First-principles data

H-form Si-AlAsO$_4$ (ATO) / PBE-D4 / NH$_3$ binding energy (BE) 139 kJ/mol / PH$_3$ binding energy (BE) 70.8 kJ/mol / density 2.58 g/cm^3 / pore limiting diameter 4.1 angstrom